r2SCAN gives LaCu2Ga2 (space group I4/mmm) an imaginary dielectric function ε_2 (interband only) at 3 eV of 9.6 and an imaginary dielectric function ε_2 (interband only) at 5 eV of 8.6.
r2SCAN gives Sc5SiSe5 (space group C2/m) an imaginary dielectric function ε_2 (interband only) at 3 eV of 9.1 and an imaginary dielectric function ε_2 (interband only) at 5 eV of 7.0.
r2SCAN predicts that La2MgCu3 (space group P-3m1) has an imaginary dielectric function ε_2 (interband only) at 0.5 eV of 84, an imaginary dielectric function ε_2 (interband only) at 0.75 eV of 55, an imaginary dielectric function ε_2 (interband only) at 1 eV of 34, an imaginary dielectric function ε_2 (interband only) at 1.25 eV of 22, an imaginary dielectric function ε_2 (interband only) at 1.5 eV of 21 and an imaginary dielectric function ε_2 (interband only) at 2 eV of 17.
r2SCAN predicts that Sr2AgGaN (space group P21/m) has an imaginary dielectric function ε_2 (interband only) at 0.5 eV of 30, an imaginary dielectric function ε_2 (interband only) at 0.75 eV of 25, an imaginary dielectric function ε_2 (interband only) at 1 eV of 13, an imaginary dielectric function ε_2 (interband only) at 1.25 eV of 8.0, an imaginary dielectric function ε_2 (interband only) at 1.5 eV of 5.3 and an imaginary dielectric function ε_2 (interband only) at 2 eV of 5.2.
r2SCAN predicts that Zr4CoAl (space group I422) has an imaginary dielectric function ε_2 (interband only) at 0.5 eV of 131, an imaginary dielectric function ε_2 (interband only) at 0.75 eV of 77, an imaginary dielectric function ε_2 (interband only) at 1 eV of 48, an imaginary dielectric function ε_2 (interband only) at 1.25 eV of 34, an imaginary dielectric function ε_2 (interband only) at 1.5 eV of 26 and an imaginary dielectric function ε_2 (interband only) at 2 eV of 19.
r2SCAN predicts that PdAgSn (space group P4/nmm) has an imaginary dielectric function ε_2 (interband only) at 0.5 eV of 60, an imaginary dielectric function ε_2 (interband only) at 0.75 eV of 20, an imaginary dielectric function ε_2 (interband only) at 1 eV of 19, an imaginary dielectric function ε_2 (interband only) at 1.25 eV of 22, an imaginary dielectric function ε_2 (interband only) at 1.5 eV of 18 and an imaginary dielectric function ε_2 (interband only) at 2 eV of 10.
r2SCAN predicts that La2Ni4AuAs3 (space group P-4m2) has an imaginary dielectric function ε_2 (interband only) at 0.5 eV of 60, an imaginary dielectric function ε_2 (interband only) at 0.75 eV of 26, an imaginary dielectric function ε_2 (interband only) at 1 eV of 25, an imaginary dielectric function ε_2 (interband only) at 1.25 eV of 26, an imaginary dielectric function ε_2 (interband only) at 1.5 eV of 20 and an imaginary dielectric function ε_2 (interband only) at 2 eV of 15.
r2SCAN predicts that Fe3Co5 (space group Cmmm) has an imaginary dielectric function ε_2 (interband only) at 0.5 eV of 28, an imaginary dielectric function ε_2 (interband only) at 0.75 eV of 13, an imaginary dielectric function ε_2 (interband only) at 1 eV of 11, an imaginary dielectric function ε_2 (interband only) at 1.25 eV of 10, an imaginary dielectric function ε_2 (interband only) at 1.5 eV of 14 and an imaginary dielectric function ε_2 (interband only) at 2 eV of 17.
r2SCAN predicts that Ba4CaInAl5 (space group P-6m2) has an imaginary dielectric function ε_2 (interband only) at 0.5 eV of 37, an imaginary dielectric function ε_2 (interband only) at 0.75 eV of 33, an imaginary dielectric function ε_2 (interband only) at 1 eV of 32, an imaginary dielectric function ε_2 (interband only) at 1.25 eV of 29, an imaginary dielectric function ε_2 (interband only) at 1.5 eV of 16 and an imaginary dielectric function ε_2 (interband only) at 2 eV of 16.
r2SCAN gives Sr2MgAg4Ge3 (space group P-4m2) an imaginary dielectric function ε_2 (interband only) at 3 eV of 8.4 and an imaginary dielectric function ε_2 (interband only) at 5 eV of 5.2.
r2SCAN predicts that TiPt3 (space group Pmmn) has an imaginary dielectric function ε_2 (interband only) at 3 eV of 30 and an imaginary dielectric function ε_2 (interband only) at 5 eV of 8.2.
r2SCAN predicts that MnCuSb (space group F-43m) has an imaginary dielectric function ε_2 (interband only) at 3 eV of 20 and an imaginary dielectric function ε_2 (interband only) at 5 eV of 9.2.
r2SCAN predicts that beta′-AgZn (space group Pm-3m) has an imaginary dielectric function ε_2 (interband only) at 0.5 eV of 2.4, an imaginary dielectric function ε_2 (interband only) at 0.75 eV of 0.60, an imaginary dielectric function ε_2 (interband only) at 1 eV of 0.28, an imaginary dielectric function ε_2 (interband only) at 1.25 eV of 0.14, an imaginary dielectric function ε_2 (interband only) at 1.5 eV of 0.09 and an imaginary dielectric function ε_2 (interband only) at 2 eV of 1.9.
r2SCAN predicts that AuIn6Sn2 (space group P-62m) has an imaginary dielectric function ε_2 (interband only) at 3 eV of 8.3 and an imaginary dielectric function ε_2 (interband only) at 5 eV of 2.1.
r2SCAN predicts that monoclinic Nb6C5 has an imaginary dielectric function ε_2 (interband only) at 0.5 eV of 71, an imaginary dielectric function ε_2 (interband only) at 0.75 eV of 48, an imaginary dielectric function ε_2 (interband only) at 1 eV of 40, an imaginary dielectric function ε_2 (interband only) at 1.25 eV of 40, an imaginary dielectric function ε_2 (interband only) at 1.5 eV of 35 and an imaginary dielectric function ε_2 (interband only) at 2 eV of 26.
r2SCAN predicts that Sc2HfZrN4 (space group P2/m) has an imaginary dielectric function ε_2 (interband only) at 0.5 eV of 1.6, an imaginary dielectric function ε_2 (interband only) at 0.75 eV of 1.9, an imaginary dielectric function ε_2 (interband only) at 1 eV of 1.8, an imaginary dielectric function ε_2 (interband only) at 1.25 eV of 1.2, an imaginary dielectric function ε_2 (interband only) at 1.5 eV of 0.82 and an imaginary dielectric function ε_2 (interband only) at 2 eV of 0.37.
r2SCAN gives Na4HgTl3 (space group P-4m2) an imaginary dielectric function ε_2 (interband only) at 0.5 eV of 54, an imaginary dielectric function ε_2 (interband only) at 0.75 eV of 36, an imaginary dielectric function ε_2 (interband only) at 1 eV of 24, an imaginary dielectric function ε_2 (interband only) at 1.25 eV of 26, an imaginary dielectric function ε_2 (interband only) at 1.5 eV of 33 and an imaginary dielectric function ε_2 (interband only) at 2 eV of 28.
r2SCAN gives Ca2Ir4Ga3Sn (space group P-4m2) an imaginary dielectric function ε_2 (interband only) at 3 eV of 9.8 and an imaginary dielectric function ε_2 (interband only) at 5 eV of 5.2.
r2SCAN predicts that MgPd3Al9 (space group C2/m) has an imaginary dielectric function ε_2 (interband only) at 3 eV of 16 and an imaginary dielectric function ε_2 (interband only) at 5 eV of 5.6.
r2SCAN gives La2RhAuZn (space group P21/m) an imaginary dielectric function ε_2 (interband only) at 3 eV of 15 and an imaginary dielectric function ε_2 (interband only) at 5 eV of 7.1.
r2SCAN predicts that Mg2TiRh5B2 (space group P4/mbm) has an imaginary dielectric function ε_2 (interband only) at 3 eV of 17 and an imaginary dielectric function ε_2 (interband only) at 5 eV of 9.1.
r2SCAN predicts that Zr2BeAs (space group P21/m) has an imaginary dielectric function ε_2 (interband only) at 3 eV of 14 and an imaginary dielectric function ε_2 (interband only) at 5 eV of 9.4.
r2SCAN gives Ba3YIn2O6 (space group P-3m1) an imaginary dielectric function ε_2 (interband only) at 3 eV of 2.7 and an imaginary dielectric function ε_2 (interband only) at 5 eV of 3.1.
r2SCAN gives Sc3CS2 (space group Immm) an imaginary dielectric function ε_2 (interband only) at 0.5 eV of 8.5, an imaginary dielectric function ε_2 (interband only) at 0.75 eV of 1.1, an imaginary dielectric function ε_2 (interband only) at 1 eV of 0.23, an imaginary dielectric function ε_2 (interband only) at 1.25 eV of 0.15, an imaginary dielectric function ε_2 (interband only) at 1.5 eV of 0.26 and an imaginary dielectric function ε_2 (interband only) at 2 eV of 3.8.